Simulation summary

Au₅NiAs (No. 123) by PET-OMat-S (machine-learned potential) → elastic constant C44 24.09 GPa, Poisson's ratio (Hill average) 0.413, longitudinal speed of sound in a polycrystal 3.101 km/s, transverse speed of sound in a polycrystal 1.192 km/s, elastic Debye temperature 153.0 K
TaNb2Te5 (C2/m), no spin by r²SCAN+rVV10 → formation energy -0.49 eV per atom
Nd2Zn5Sn (Cmcm) by r²SCAN → colour CIELAB (L*) 76, colour CIELAB (a*) 2, colour CIELAB (b*) -4, colour CIELAB (C*) 4
CaAs₂O₆ (No. 162), substitutional nitrogen impurity at the oxygen site, in the growth that favours it most by r²SCAN with HSE06 band edges → formation energy with Fermi level at valence band top (charge +1) 2.63 eV, formation energy with Fermi level at valence band top (charge 0) 3.80 eV, formation energy with Fermi level at valence band top (charge -1) 6.94 eV
Ti(101̄0) deposited on Ca₃PN(110) by r²SCAN+rVV10 (remark: this method failed a lab check: work of separation) → work of separation 1.83 J/m²
Pd₅AuBi (No. 123) by r²SCAN → states at the Fermi level per eV per atom of its element (Pd 4d) 0.50, states at the Fermi level per eV per atom of its element (Au 5d) 0.25, states at the Fermi level per eV per atom of its element (Bi 6s) 0.087, states at the Fermi level per eV per atom of its element (Bi 6p) 0.52
Mg2GeSiP4 (I-4) by PBEsol → lowest optical phonon at the zone centre (negative if imaginary) 107.4 cm⁻¹
BaSr₂Sc₄O₉ (No. 166) by MACE-MPA-0 (machine-learned potential) → volume 14.4 Å³ per atom
Rb₄Cd₃F₁₀ (No. 139) by HSE06 → calculated band gap 5.44 eV
GeAsP (No. 1) by r²SCAN+rVV10 → calculated least direct gap 0.82 eV
AsSe2 (C2/m), sheet, 3 layers by mTASK → surface ionization energy 4.76 eV
Li2NpTiS4 (P2/m) by r²SCAN → energy above hull 66 meV/atom, cohesive energy 4.72 eV/atom, density 4.71 g/cm³, formation energy with spin-orbit coupling -1.707 eV/atom
Li₄MnPtO₆ (No. 5) by r²SCAN + spin-orbit coupling → orbital moments (spins along b, Mn) -0.011 μB
Ta₃Sb (No. 123) by r²SCAN → electrons per atom (filled shells, Ta 5d) 4.1, band centre from the Fermi level (filled shells, Ta 5d) -2.46 eV, electrons per atom (filled shells, Sb 5s) 1.4, band centre from the Fermi level (filled shells, Sb 5s) -11.11 eV, electrons per atom (filled shells, Sb 5p) 3.4, band centre from the Fermi level (filled shells, Sb 5p) -4.70 eV
Rb3AsO4 (Pnma) by r²SCAN → electron density of states mass 0.45 m_e, effective density of conduction states at 300 K 7.6e+18 per cm³, distance to the next conduction band 1.01 eV, hole mass 18 m_e, hole density of states mass 19 m_e, effective density of valence states at 300 K 2.1e+21 per cm³
Rb₃K(O₂)₄ (No. 121) by r²SCAN → energy above hull 50 meV/atom, cohesive energy 3.04 eV/atom, density 2.84 g/cm³